Simulation summary

With DFT-r2SCAN, we obtain for Au5As (P4/mmm) an E_hull of 136 meV/atom, a cohesive energy of the solid of 3.21 eV per atom, a density of states at the Fermi level of 0.29 per eV per atom, a γ_band of 4.08 mJ/(mol K²), a ρ_calc of 16.41 g/cm³ and a formation enthalpy with spin-orbit coupling of 0.127 eV per atom.
Calculations on trigonal ScNb₃In₂C₂ (P3m1, no. 156) with DFT-r2SCAN yield an E_hull of 10 meV/atom, a cohesive energy of the solid of 6.01 eV per atom, a density of states at the Fermi level of 0.24 per eV per atom, a γ_band of 4.48 mJ/(mol K²) and a ρ_calc of 7.36 g/cm³.
In experiments on BN (hexagonal, P63/mmc), the heat capacity is 19.4 J/(mol K) (ceramic, 298 K). With a learned potential, quasi-harmonic to first order, at constant pressure, on a structure that the potential relaxed and DFT didn't, we obtain for orthorhombic BN (Imm2, no. 44) a molar heat capacity Cp at 300 K using a machine-learning force field of 18.8 J/(mol K).
With DFT-r2SCAN, we obtain for tetragonal SrPdPtGe₂ (P4/nmm, no. 129) an E_hull of 0.0 meV/atom, a cohesive energy of the solid of 4.68 eV per atom, a density of states at the Fermi level of 0.44 per eV per atom, a γ_band of 5.20 mJ/(mol K²), a ρ_calc of 9.01 g/cm³ and a formation enthalpy with spin-orbit coupling of -0.800 eV per atom.
Calculations on tetragonal TaNbW₂ (P4/mmm, no. 123) with DFT-r2SCAN yield an E_hull of 23 meV/atom, a cohesive energy of the solid of 7.65 eV per atom, a density of states at the Fermi level of 0.70 per eV per atom, a γ_band of 6.56 mJ/(mol K²), a ρ_calc of 15.86 g/cm³ and a formation enthalpy with spin-orbit coupling of -0.058 eV per atom.
Calculations on tetragonal SrRh₂Zn₂B (P4/mmm, no. 123) with DFT-r2SCAN yield an E_hull of 1 meV/atom, a cohesive energy of the solid of 4.15 eV per atom, a density of states at the Fermi level of 0.47 per eV per atom, a γ_band of 6.66 mJ/(mol K²) and a ρ_calc of 7.27 g/cm³.
Calculations on USb2O6 (C2/m) with r2SCAN+rVV10 yield a S_vib(50 K) of 21.6 J/(mol K), a S_vib(100 K) of 64.8 J/(mol K), a S_vib(200 K) of 146.7 J/(mol K), a S_vib(298 K) of 212.4 J/(mol K), a S_vib(600 K) of 349.2 J/(mol K) and a S_vib(1000 K) of 458.1 J/(mol K).
With PBEsol+DMFT, we obtain for cubic ZrMoZn₄ (F4̄3m, no. 216) (biaxial ε∥ = -0.5%, (111) plane) a Sommerfeld coefficient of 5.922 mJ/(mol K²).
Calculations on monoclinic SnVSe₄ (C2/m, no. 12) with r2SCAN+rVV10 yield an E_hull of 77 meV/atom, a cohesive energy of the solid of 3.77 eV per atom, a density of states at the Fermi level of 0.57 per eV per atom, a γ_band of 8.04 mJ/(mol K²), a ρ_calc of 5.78 g/cm³ and a formation enthalpy with spin-orbit coupling of -0.572 eV per atom.
With DFT-r2SCAN, we obtain for hexagonal Y₃Zr₃Rh₉Si₂ (P6̄2m, no. 189) an E_hull of 0.0 meV/atom, a cohesive energy of the solid of 6.16 eV per atom, a density of states at the Fermi level of 0.28 per eV per atom, a γ_band of 11.2 mJ/(mol K²) and a ρ_calc of 8.61 g/cm³.
With r2SCAN, quasi-harmonic to first order, at constant pressure, with the electrons' part, if any, we obtain for hexagonal Sc₄AlN₃ (P6₃/mmc, no. 194) a heat capacity at constant pressure at 300 K (r2SCAN) of 161.6 J/(mol K).
With PBEsol+DMFT, we obtain for triclinic PdO₂F₅ (P1, no. 1) a Sommerfeld coefficient of 37.128 mJ/(mol K²).
Calculations on hexagonal Eu₂PdSi₃ (P6/mmm, no. 191) with DFT-r2SCAN yield a S_vib(50 K) of 22.8 J/(mol K), a S_vib(100 K) of 70.8 J/(mol K), a S_vib(200 K) of 146.4 J/(mol K), a S_vib(298 K) of 199.2 J/(mol K), a S_vib(600 K) of 298.8 J/(mol K) and a S_vib(1000 K) of 374.4 J/(mol K).
With r2SCAN, quasi-harmonic to first order, at constant pressure, with the electrons' part, if any, we obtain for tetragonal Cd₃BeSe₄ (I4̄2m, no. 121) a heat capacity at constant pressure at 300 K (r2SCAN) of 186.4 J/(mol K).
With r2SCAN+rVV10, we obtain for monoclinic Cs₃Cr₂Se₄ (C2/c, no. 15) an E_hull of 31 meV/atom, a cohesive energy of the solid of 3.38 eV per atom, a density of states at the Fermi level of 0.23 per eV per atom, a γ_band of 4.77 mJ/(mol K²) and a ρ_calc of 4.50 g/cm³.
Calculations on RhCu4Al5 (P4/mmm) with PBEsol+DMFT yield a Sommerfeld coefficient of 6.26 mJ/(mol K²).